First-principles data

| Compound | Space group | Theory | Result |
|---|---|---|---|
| YPd<sub>2</sub>Ge | Pnma, no. 62 | r2SCAN meta-GGA | volume of the unit cell 291.5 Å³; number of formula units Z 4; volume per atom 18.22 Å³ |
| NaAlS<sub>2</sub> | I-4m2, no. 119 | OFR2 | volume of the unit cell 158.2 Å³; number of formula units Z 2 |
| Mg2TiNbO6 | R3 | r2SCAN meta-GGA | volume of the unit cell (hexagonal axes, Z = 3) 318.6 Å³; volume per atom 10.62 Å³ |
| Ag<sub>8</sub>Ge | I4/mmm, no. 139 | vdW-DF-cx | volume of the unit cell (18 atoms) 304.1 Å³ |
| hcp lanthanum | P6<sub>3</sub>/mmc, no. 194 | AM05 | volume of the unit cell (2 atoms) 70.27 Å³ |
| Cs<sub>2</sub>Ni<sub>2</sub>W<sub>3</sub>O<sub>12</sub> | P2<sub>1</sub>3, no. 198 | r²SCAN+U | volume of the unit cell 1268 Å³; number of formula units Z 4 |
| Sr2Lu2Mn4O11 | Cmmm | PBE+U | volume of the unit cell (38 atoms) 460.9 Å³ |
| Ru<sub>2</sub>RhAl<sub>3</sub> | Cmmm, no. 65 | BLYP | volume of the unit cell 168.4 Å³; number of formula units Z 2 |
| Fe4Cr2O9 | Cm | r²SCAN+U | volume of the unit cell (30 atoms) 313.5 Å³; volume per atom 10.45 Å³ |
| LiGa<sub>3</sub> | Pm-3m, no. 221 | r2SCAN meta-GGA | volume of the unit cell 64.03 Å³; number of formula units Z 1 |
| V<sub>2</sub>Te | I4/mmm, no. 139 | TM | volume of the unit cell 93.44 Å³; number of atoms in the cell 6; volume per atom 15.57 Å³ |
| BST50 | Amm2, no. 38 | SevenNet-l3i5 (machine-learned potential) | volume of the unit cell (20 atoms) 258.6 Å³ |
| Tb<sub>4</sub>MgAs<sub>4</sub>Te | I-4, no. 82 | r2SCAN meta-GGA | volume of the unit cell (80 atoms) 2018 Å³ |
| ikunolite (Bi<sub>4</sub>S<sub>3</sub>) | - | r²SCAN+D4 | volume of the unit cell (hexagonal axes, 21 atoms) 606.3 Å³ |
| half-Heusler yttrium platinum antimonide | - | r2SCAN meta-GGA | volume of the unit cell (Z = 4) 285.5 Å³ |
| CaScAu<sub>4</sub> | P4/mmm, no. 123 | r2SCAN meta-GGA | volume of the unit cell 118.1 Å³; number of formula units Z 1 |